DFT results

With r²SCAN, we obtain for BiCrS2 (No. 166) a states at Fermi level with spin-orbit coupling of 0.15 per eV per atom. With r2SCAN+rVV10, we obtain for C11H17NO9Zn (No. 1) a bulk over shear modulus of 3.08, a longitudinal sound speed of 4.14 km/s, a transverse sound speed of 1.97 km/s, a mean sound speed of 2.22 km/s, a Debye temperature of 316 K and a minimum lattice thermal conductivity of 1.0 W/(m K). Calculations on orthorhombic CaTi2O4 (001) grown on hexagonal LiPd (10-10) with r2SCAN+rVV10 yield a shortest distance across of 1.88 Å and a contact potential of -1.70 eV. With r²SCAN, we obtain for davemaoite (calcium metasilicate) (No. 221) (biaxially strained by -0.75% in the (001) plane) a hole mass (harmonic mean over directions) of 0.898 m_e, an energy relative to the unstrained cell of 1.516 meV/atom and a mean in-plane stress, positive in tension of -3.201 GPa. With r2SCAN+rVV10 with HSE06 band edges, we obtain for Ca vacancy in CaMg2Bi2 (P-3m1) (in the growth that favours it most) a formation energy with Fermi level in mid gap of 0.17 eV. Calculations on I6KSbTl2 (No. 146) with r2SCAN+rVV10 yield a field gradient Vzz (K) of 0.76 ×10²¹ V/m², a field gradient's asymmetry (K) of 0.00, a quadrupole coupling size (K) of 1.11 MHz, a highest NQR line (K) of 0.553 MHz, a field gradient Vzz (Sb) of -0.34 ×10²¹ V/m² and a field gradient's asymmetry (Sb) of 0.00. Calculations on RbAsO2 (rubidium metaarsenite) (No. 57) with r²SCAN yield a bulk modulus of 21 GPa. With r2SCAN+rVV10, we obtain for Te12Ti7 (No. 2) a states at Fermi level with spin-orbit coupling of 0.47 per eV per atom. Calculations on ordered Cd0.8Hg0.2S (No. 44) with TASK yield a mean electron mass of 0.19 electron masses. Calculations on CaPt2Sn (No. 194) with r²SCAN yield a volume of 20.3 Å³ per atom. With r2SCAN+rVV10, we obtain for AcNpRb2Te4 (No. 10) an energy of formation of -1.59 eV per atom. Calculations on CuGeIrS4 (No. 74) with GGA-PBEsol (remark: doubtful) yield a mean electronic relative permittivity of 13.25, a mean lattice thermal conductivity at 300 K of 15.44 W/(m K), a mean lattice thermal conductivity at 300 K with a single isotope of each element of 15.68 W/(m K) and a long-wavelength refractive index (mean over directions) of 3.640. With r²SCAN, we obtain for Sc2Y (No. 166) a reflectance (450 nm) of 53 %, a reflectance (550 nm) of 56 %, a reflectance (633 nm) of 56 % and a reflectance (650 nm) of 56 %. With r²SCAN, we obtain for the (001) surface of Eu2BiS4 (Pnma) (ending in S over S and Eu) a moment within spheres of topmost atoms (Eu) of 6.58 μB. Calculations on CrF5In2 (No. 2) with r2SCAN+U+rVV10 yield a mean phonon frequency (In) of 72 cm-1, a mean phonon frequency (Cr) of 331 cm-1 and a mean phonon frequency (F) of 270 cm-1. Calculations on Ca3Ga2O6 (No. 166) (gap: G0W0) with the Bethe-Salpeter equation (on r2SCAN's bands) yield a binding energy of the lowest singlet exciton by the Bethe-Salpeter equation of 0.532 eV, a height of the first bright exciton above the lowest singlet of 90 meV, a separation of the lowest singlet from the first that isn't dark of 90 meV, a total oscillator strength of the first bright exciton of 0.57 per nm³, a best-polarised oscillator strength of the first bright exciton of 0.9 per nm³ and a height of the lowest singlet exciton above the lowest triplet of 60.1 meV. With r²SCAN, we obtain for FeSi (Pm-3m) a reflectance (450 nm) of 43 %, a reflectance (550 nm) of 50 %, a reflectance (633 nm) of 45 % and a reflectance (650 nm) of 44 %. Calculations on Cs3TeO4Cl (P-43m) with r2SCAN+rVV10 yield a mean electron mass of 0.71 electron masses. With r²SCAN, we obtain for the Mössbauer hyperfine parameters of 99Ru in BaLa2Ru (No. 166) an isomer shift against Ru metal (Ru) of 0.39 mm/s, a quadrupole coupling (Ru) of -0.27 mm/s and a field gradient's asymmetry (Ru) of 0.00. Calculations on interstitial H in CdSiAsP (Cc) with HSE yield a transition level above valence band (+1/-1) of 1.17 eV and a transition level below conduction band (+1/-1) of 0.65 eV. With r2SCAN+rVV10, we obtain for As2PdSr2 (No. 12) an electrons per atom (filled shells, Pd 4d) of 9.4, a band centre from the Fermi level (filled shells, Pd 4d) of -2.99 eV, an electrons per atom (filled shells, As 4s) of 1.7, a band centre from the Fermi level (filled shells, As 4s) of -10.35 eV, an electrons per atom (filled shells, As 4p) of 4.3 and a band centre from the Fermi level (filled shells, As 4p) of -2.21 eV. Calculations on Al2Cu3Ni3 (No. 47) with r²SCAN yield a width of hyperbolic range of 0.00 eV and a mean interband ε2 from 800 to 2500 nm of 51. Calculations on Fe4Ge2Si2Zr3 (No. 71) with r²SCAN yield a states at the Fermi level of 0.51 per eV per atom. Calculations on InO6ScW (No. 163) with r2SCAN + SOC yield a r2SCAN gap with the coupling of 3.04 eV.